According to r²SCAN, Ni26Ti47Zr27 metallic glass (remark: a learned potential made the glass; this method failed its lab check) has a total thermal conductivity at 600 K of 9.20 W/mK.

At the r²SCAN level, Cu64La23Ti13 metallic glass (remark: a learned potential made the glass; this method failed its lab check) shows a total thermal conductivity at 600 K of 9.69 W/mK.